First-principles data

[r²SCAN] NaCo2As2 [I4/mmm]: formation energy = -0.30 eV/atom
[r2SCAN+rVV10] RaBaNH [#166]: formation energy = -0.63 eV/atom
[r2SCAN+U] MnFeTeO6 [#7]: formation energy = -1.58 eV/atom
[r2SCAN+rVV10] Rb2GeBr6 [#225]: formation energy = -1.26 eV/atom
[HSE] Ba2YPaO6 [#225]: formation energy = -3.46 eV/atom
[r²SCAN] KPt2 [#227]: formation energy = -0.28 eV/atom
[r2SCAN+rVV10] In9Ta4F24 [#147], NSP calculation: formation energy = -2.66 eV/atom
[r2SCAN+rVV10] Na2LiScBi2 [#115]: formation energy = -0.61 eV/atom
[r²SCAN] monoclinic scandium oxide fluoride: formation energy = -4.08 eV/atom
[r²SCAN] K2NaRhF6 [#225]: formation energy = -2.65 eV/atom
[r2SCAN+rVV10] Co7O12 [R-3]: formation energy = -1.24 eV/atom
[PET-OMat-S+D3(BJ) (machine-learned potential)] ordered GaP0.25As0.25Sb0.5 [#121]: formation energy = -0.17 eV/atom